Calculations on LaTaO2F4 [P63/m] with r2SCAN+rVV10 yield a ρ_calc of 6.22 g/cm3 and a cohesive energy of 6.59 eV/atom.
Calculations on wolframite-type magnesium tungstate [P2/c] with DFT-r2SCAN yield a ρ_calc of 6.89 g/cm3, an E_hull (compound itself excluded from the hull) of -116 meV atom⁻¹ and a cohesive energy of 6.16 eV/atom. When it is measured, the density is 6.8 g/cm³ (monoclinic).
With DFT-r2SCAN, we obtain for K2Mn2O3 [P21/c] a ρ_calc of 3.60 g/cm3, an E_hull (compound itself excluded from the hull) of 25 meV atom⁻¹ and a cohesive energy of 4.10 eV/atom.
With DFT-r2SCAN, we obtain for BeS2Zn [I-42d] a ρ_calc of 3.42 g/cm3, an E_hull (compound itself excluded from the hull) of 12 meV atom⁻¹ and a cohesive energy of 3.88 eV/atom.
Calculations on MnSeO3 [Cc] with r2SCAN+U yield a ρ_calc of 3.96 g/cm3 and an E_hull (compound itself excluded from the hull) of 33 meV atom⁻¹.
With DFT-HSE06, we obtain for Cs2Cu2Se4Sn [Cm] a ρ_calc of 4.78 g/cm3.
With DFT-r2SCAN, we obtain for MgNi7 [Fm-3m] a ρ_calc of 8.18 g/cm3, an E_hull (compound itself excluded from the hull) of 64 meV atom⁻¹, a cohesive energy of 4.28 eV/atom and a DOS at the Fermi level of 0.96 per eV per atom.
With r2SCAN+rVV10, we obtain for AgP2S6V [P2/c] a ρ_calc of 3.35 g/cm3, an E_hull (compound itself excluded from the hull) of -18 meV atom⁻¹ and a cohesive energy of 3.90 eV/atom.
Calculations on Ba2CoO6Ru [C2/m] with DFT-r2SCAN yield a ρ_calc of 6.63 g/cm3, an E_hull (compound itself excluded from the hull) of -22 meV atom⁻¹ and a cohesive energy of 5.31 eV/atom.
Calculations on AlB2-type gadolinium disilicide with DFT-PBE yield a ρ_calc of 6.08 g/cm3, an E_hull (compound itself excluded from the hull) of 18 meV atom⁻¹, a cohesive energy of 4.86 eV/atom and a DOS at the Fermi level of 0.44 per eV per atom. As measured, GdSi2 (phase not stated) has a density of 6.4 g/cm³.
With DFT-r2SCAN, we obtain for Ba3BiCsSn [R3m] a ρ_calc of 4.59 g/cm3, an E_hull (compound itself excluded from the hull) of 96 meV atom⁻¹ and a cohesive energy of 2.81 eV/atom.
With DFT-r2SCAN, we obtain for Cl2F2GePb [Cm] a ρ_calc of 5.25 g/cm3, an E_hull (compound itself excluded from the hull) of 19 meV atom⁻¹ and a cohesive energy of 3.63 eV/atom.
Calculations on Br6Fe2V [C2/m] with r2SCAN+rVV10 yield a ρ_calc of 4.71 g/cm3 and a cohesive energy of 3.52 eV/atom.
Calculations on ErISe [Pmmn] with rev-vdW-DF2 yield a ρ_calc of 6.07 g/cm3 and an E_hull (compound itself excluded from the hull) of -6 meV atom⁻¹.
With r2SCAN+rVV10, we obtain for H4Na2Pd [I4/mmm] a ρ_calc of 2.93 g/cm3, an E_hull (compound itself excluded from the hull) of -4 meV atom⁻¹ and a cohesive energy of 2.60 eV/atom.
With DFT (LDA), we obtain for lanthanum [R-3m] a ρ_calc of 7.18 g/cm3 and a DOS at the Fermi level of 1.39 per eV per atom. As measured, La (α, double hcp, P63/mmc) has a density of 6.146 g/cm³.
Calculations on Al3Li7Zn10 [R3] with DFT-r2SCAN yield a ρ_calc of 4.63 g/cm3, a cohesive energy of 1.94 eV/atom and a DOS at the Fermi level of 0.31 per eV per atom.
Calculations on LiO4V2 [Imma] with r2SCAN+U yield a ρ_calc of 4.07 g/cm3 and an E_hull (compound itself excluded from the hull) of 21 meV atom⁻¹.
Calculations on matlockite-type SrBrF [P4/nmm] with r2SCAN+rVV10 yield a ρ_calc of 4.81 g/cm3, an E_hull (compound itself excluded from the hull) of -76 meV atom⁻¹ and a cohesive energy of 4.87 eV/atom.
Calculations on CaFeO5V [C2/c] with r2SCAN+U yield a ρ_calc of 3.82 g/cm3 and an E_hull (compound itself excluded from the hull) of 33 meV atom⁻¹.
Calculations on BaCl4Pb [P4/mmm] with DFT-r2SCAN yield a ρ_calc of 4.38 g/cm3 and a cohesive energy of 3.83 eV/atom.
Calculations on B2BiLiO6 [R-3] with DFT-r2SCAN yield a ρ_calc of 5.44 g/cm3, an E_hull (compound itself excluded from the hull) of 60 meV atom⁻¹ and a cohesive energy of 5.29 eV/atom.
Calculations on α-triphosphorus pentanitride [C2/c] with DFT-r2SCAN yield a ρ_calc of 2.74 g/cm3, an E_hull (compound itself excluded from the hull) of -158 meV atom⁻¹ and a cohesive energy of 4.68 eV/atom. In the lab, P3N5 (γ, Imm2) shows a density of 3.65 g/cm³.
Calculations on Li7Cu4Si4 [P-43m] with DFT-r2SCAN yield a ρ_calc of 3.62 g/cm3, an E_hull (compound itself excluded from the hull) of 38 meV atom⁻¹, a cohesive energy of 3.25 eV/atom and a DOS at the Fermi level of 0.29 per eV per atom.
Calculations on diamminenickel(II) iodide [C2] with r2SCAN+rVV10 yield a ρ_calc of 3.29 g/cm3, an E_hull (compound itself excluded from the hull) of 43 meV atom⁻¹ and a cohesive energy of 3.27 eV/atom.
Calculations on AgPd2Se4Sn [P-3m1] with DFT-r2SCAN yield a ρ_calc of 7.48 g/cm3, an E_hull (compound itself excluded from the hull) of 141 meV atom⁻¹, a cohesive energy of 3.28 eV/atom and a DOS at the Fermi level of 0.63 per eV per atom.
With optB86b-vdW, we obtain for indium telluride chloride [Pm] a ρ_calc of 4.67 g/cm3 and an E_hull (compound itself excluded from the hull) of 30 meV atom⁻¹.
Calculations on F6KTc [R-3] with DFT-r2SCAN yield a ρ_calc of 3.57 g/cm3, an E_hull (compound itself excluded from the hull) of -48 meV atom⁻¹ and a cohesive energy of 4.15 eV/atom.
With DFT-PBE, we obtain for SrSeO3 [P213] a ρ_calc of 4.10 g/cm3, an E_hull (compound itself excluded from the hull) of 27 meV atom⁻¹ and a cohesive energy of 4.59 eV/atom.
Calculations on Ta2SiO7 [F222] with DFT-PBE yield a ρ_calc of 5.66 g/cm3, an E_hull (compound itself excluded from the hull) of 62 meV atom⁻¹ and a cohesive energy of 7.03 eV/atom.
With DFT-r2SCAN, we obtain for Lu2ZrO5 [I-4m2] a ρ_calc of 8.24 g/cm3, an E_hull (compound itself excluded from the hull) of 150 meV atom⁻¹ and a cohesive energy of 7.25 eV/atom.
With DFT-r2SCAN, we obtain for ScRh2B2 [Fddd] a ρ_calc of 6.71 g/cm3, a cohesive energy of 6.10 eV/atom and a DOS at the Fermi level of 0.441 per eV per atom.